DFT results

Compound  Symmetry  Case  Theory  Remark  Result  experiment
amorphous O$_{0.6}$Al$_{0.4}$  -  S-for-Al substitution (SAl)  hybrid DFT (HSE06)  this method failed its lab check; a learned potential made the glass  σ of ε(+3/+2) − E$_{VBM}$ over sites 0.49 eV; σ of ε(+2/+1) − E$_{VBM}$ over sites 0.42 eV; σ of ε(+1/0) − E$_{VBM}$ over sites 0.26 eV; σ of ε(+3/+1) − E$_{VBM}$ over sites 0.33 eV  -
KAl(SeO4)2  P-3  -  DFT (r2SCAN)  -  conduction-band effective mass 0.64 mₑ  -
Y$_2$SeS$_2$  No. 71  600 K  r2SCAN+rVV10  -  lattice thermal conductivity 3.7 W/m·K; isotopically pure κ$_{ph}$ 3.7 W/m·K; κ$_{ph}$ with boundary scattering for 100 nm grains 2.6 W/m·K; lattice contribution to the thermal diffusivity 2.5 mm²/s; constant-volume volumetric heat capacity ρc_v 1.49 MJ/(m³ K); heat-capacity-weighted anharmonic phonon linewidth as a percentage of frequency 4.0  -
CaSeO$_3$·6H$_2$O  No. 146  -  r2SCAN+rVV10  -  conduction-band effective mass 3.40 mₑ  -
CaInI4  C2/m  -  r2SCAN+rVV10  -  Fermi-level DOS including spin-orbit effects 0.55 per eV per atom  -
CuFeSc$_2$O$_5$  No. 187  -  hybrid DFT (HSE06)  -  volume per atom 12.0 Å³/atom  -
Cu$_2$SiTe$_3$  No. 62  -  hybrid DFT (HSE06)  -  volume per atom 27.1 Å³/atom  -
two-layer TaSe$_2$I$_2$ slab  -  -  r2SCAN+rVV10  this method failed a lab check: work of separation  work of separation 0.221 J m⁻²  -
YSc$_4$Al$_5$  No. 123  -  DFT (r2SCAN)  -  optical reflectivity R at 450 nm 55 %; optical reflectivity R at 550 nm 60 %; optical reflectivity R at 633 nm 61 %; optical reflectivity R at 650 nm 61 %  -
CaMg2NpO6  R3  -  r2SCAN+U  -  electron occupation of the 6d subshell per neptunium atom 1.7; Np 6d-band center vs. VBM (occupied states) -3.26 eV; electron occupation of the 5f subshell per neptunium atom 3.5; Np 5f-band center vs. VBM (occupied states) -1.23 eV; electron occupation of the 2p subshell per oxygen atom 5.0; O 2p-band center vs. VBM (occupied states) -1.86 eV  -
C$_{10}$H$_4$F$_2$O$_2$S  No. 62  P = 3 GPa  rVV10  -  computed minimum vertical band gap 3.253 eV  -
SnCd$_4$Se$_2$Te$_3$  No. 160  -  PET-MAD-S 1.6 (machine-learned potential)  without LO-TO splitting  maximum zone-center phonon frequency (no LO-TO splitting) 148 cm^-1  -
Ag4Bi3InS8  R-3m  -  DFT (r2SCAN)  -  formation energy from the elements -0.36 eV atom⁻¹  -
CsNaGe2F6  Pm  -  hybrid DFT (HSE06)  -  volume per atom 24.7 Å³/atom  -
CaMg$_6$Zr  No. 123  -  DFT (r2SCAN)  -  volume dependence of the magnetic moment, ∂ln m/∂ln V 0.37; bulk modulus under hydrostatic loading 40.9 GPa  -
Nd$_2$SnI$_2$  No. 166  -  DFT (r2SCAN)  4f moments left out  magnetic moment 0.00 μB/atom  -
VMnFeRu  F-43m  -  DFT (r2SCAN)  -  imaginary dielectric function ε$_2$ (interband only) at 0.5 eV 71; imaginary dielectric function ε$_2$ (interband only) at 0.75 eV 62; imaginary dielectric function ε$_2$ (interband only) at 1 eV 67; imaginary dielectric function ε$_2$ (interband only) at 1.25 eV 50; imaginary dielectric function ε$_2$ (interband only) at 1.5 eV 49; imaginary dielectric function ε$_2$ (interband only) at 2 eV 36  -
CrUO$_4$  No. 60  -  r2SCAN+U  -  magnetic polarization J 0.63 T  -
Mn$_3$V(PO$_4$)$_6$  No. 146  -  r2SCAN+U  -  electron occupation of the 2p subshell per oxygen atom 4.9; centre of gravity of the occupied O 2p states with respect to the Fermi energy -2.95 eV  -
CaLa4Sb5  Immm  -  r2SCAN+rVV10  -  reflectance trough wavelength 540 nm; dip reflectance 30 %  -
Fe$_6$Ni$_8$AlGa  No. 65  -  DFT (r2SCAN)  -  volume per atom 11.4 Å³/atom  -
ThAl  No. 63  -  DFT (r2SCAN)  -  B$_0$ 74 GPa  -
In$_2$Ga$_2$NSb$_3$  No. 99  -  DFT (PBEsol)  doubtful: the cells may differ in a second way, such as a distortion that only some of them made, so their differences needn't come from the stated change  reflectivity at 589 nm 68.30 %; real part of the complex refractive index at 589 nm 2.346; extinction coefficient at 589 nm 4.290; real part of the complex refractive index at 193 nm 0.764; extinction coefficient at 193 nm 2.136  -
ML InSe/Nb$_2$CS$_2$ interface  -  -  r2SCAN+rVV10 with HSE06 band edges  this method failed a lab check: a barrier's change between two contacts, against spectra  barrier height Φ$_{Bn}$ 1.57 eV; barrier height Φ$_{Bp}$ 0.842 eV  -
Fm$\bar{3}$m AcH$_2$ (111)/P6$_3$mc CdSe (10$\bar{1}$0)  -  -  r2SCAN+rVV10  this method failed a lab check: work of separation  work of separation 1.31 J m⁻²  -
R$\bar{3}$m YOF (0001)/Fm$\bar{3}$m Ir (100)  -  -  r2SCAN+rVV10  this method missed its lab check  film's static dielectric constant along the surface normal 11.3  -
GaGeAsS  No. 156  300 K  r2SCAN+rVV10  -  Λ$_{median}$ of heat-carrying phonons 85 nm; median group speed of heat-conducting phonon modes 2.3 km s⁻¹; median lifetime of the phonons responsible for heat conduction 31 ps  -
CuGeAs$_2$  No. 122  -  hybrid DFT (HSE06)  -  computed bandgap energy 0.00 eV  -
MgNiCuZn  No. 216  -  DFT (r2SCAN)  -  elastic stiffness C11 130 GPa; elastic stiffness C12 109 GPa; elastic stiffness C44 87.0 GPa  -
CaFe$_3$F$_9$  No. 11  -  r2SCAN+U  -  formation energy from the elements -2.94 eV atom⁻¹  -
amorphous B60C40 at 1.971 g/cm³  -  -  r2SCAN with HSE06's shift  a learned potential made the glass; this method failed a lab check: refractive index  RI at 633 nm 2.885  -
film of Y on Si (110)  -  -  r2SCAN with HSE06 band edges  -  barrier height Φ$_{Bn}$ 0.29 eV; barrier height Φ$_{Bp}$ 0.83 eV  Y on Si: Schottky barrier for electrons 0.38 eV (lightly doped n-type, diode saturation current), Schottky barrier for holes 0.7 eV (p-type)